Calculated properties

compound	symmetry	functional	result
Ni$_3$Ba$_2$	#164	r2SCAN+rVV10	E$_{coh}$ 3.84 eV/atom; N(E$_F$) 0.75 per eV per atom; Sommerfeld constant without mass enhancement 8.85 mJ/(mol K²); volumetric mass density 5.50 g/cc
RuMn$_3$Ti$_2$	#194	r²SCAN	E$_{coh}$ 4.45 eV/atom; N(E$_F$) 0.52 per eV per atom; Sommerfeld constant without mass enhancement 7.38 mJ/(mol K²); volumetric mass density 7.08 g/cc
Mn4GaAlC2	P-6m2	r²SCAN	E$_{coh}$ 4.51 eV/atom; N(E$_F$) 0.36 per eV per atom; Sommerfeld constant without mass enhancement 6.72 mJ/(mol K²); volumetric mass density 6.26 g/cc
PuTh$_2$LaS$_4$	#10	r²SCAN	E$_{coh}$ 6.02 eV/atom; N(E$_F$) 0.53 per eV per atom; Sommerfeld constant without mass enhancement 9.92 mJ/(mol K²); volumetric mass density 8.54 g/cc; energy of formation including the spin-orbit interaction -2.136 eV/atom
Ir$_2$NbTi$_3$	#65	r²SCAN	E$_{coh}$ 6.53 eV/atom; N(E$_F$) 0.46 per eV per atom; Sommerfeld constant without mass enhancement 6.54 mJ/(mol K²); volumetric mass density 11.19 g/cc; energy of formation including the spin-orbit interaction -0.736 eV/atom
In$_{13}$Mg$_3$	#38	r²SCAN	E$_{coh}$ 2.31 eV/atom; N(E$_F$) 0.39 per eV per atom; Sommerfeld constant without mass enhancement 14.6 mJ/(mol K²); volumetric mass density 6.52 g/cc
Rb3CePu3S8	R-3m	r2SCAN+rVV10	E$_{coh}$ 4.81 eV/atom; N(E$_F$) 0.88 per eV per atom; Sommerfeld constant without mass enhancement 31.2 mJ/(mol K²); volumetric mass density 5.12 g/cc; energy of formation including the spin-orbit interaction -1.964 eV/atom
U$_2$AgNa$_3$Se$_6$	#12	r2SCAN+rVV10	E$_{coh}$ 4.24 eV/atom; N(E$_F$) 0.17 per eV per atom; Sommerfeld constant without mass enhancement 4.8 mJ/(mol K²); volumetric mass density 6.21 g/cc; energy of formation including the spin-orbit interaction -1.345 eV/atom
In$_5$Zn	#187	r²SCAN	E$_{coh}$ 2.18 eV/atom; N(E$_F$) 0.43 per eV per atom; Sommerfeld constant without mass enhancement 6.00 mJ/(mol K²); volumetric mass density 7.19 g/cc
YSbTe	#129	r2SCAN+rVV10	E$_{coh}$ 4.53 eV/atom; N(E$_F$) 0.17 per eV per atom; Sommerfeld constant without mass enhancement 1.20 mJ/(mol K²); volumetric mass density 6.70 g/cc; energy of formation including the spin-orbit interaction -1.311 eV/atom
Ga$_3$In$_7$	#2	r²SCAN	E$_{coh}$ 2.49 eV/atom; N(E$_F$) 0.36 per eV per atom; Sommerfeld constant without mass enhancement 8.6 mJ/(mol K²); volumetric mass density 6.83 g/cc
MgCe$_2$Ge$_2$	#127	r²SCAN	E$_{coh}$ 4.27 eV/atom; N(E$_F$) 0.62 per eV per atom; Sommerfeld constant without mass enhancement 7.30 mJ/(mol K²); volumetric mass density 5.99 g/cc